compound; symmetry; functional; direct absorption edge (α = 1 μm⁻¹) [eV]; calculated absorption threshold measured from the band-gap energy [eV]; direct absorption edge (α = 10 μm⁻¹) [eV]; direct absorption coefficient at 589 nm [per μm]; ideal solar cell efficiency η (thickness L = 0.5 μm, direct absorption) [%]
tetragonal Ba2HI2Cl; P-4m2, no. 115; r2SCAN+rVV10 shifted to the HSE06 gap; 4.06; 0.12; 4.88; 0.00; 0.0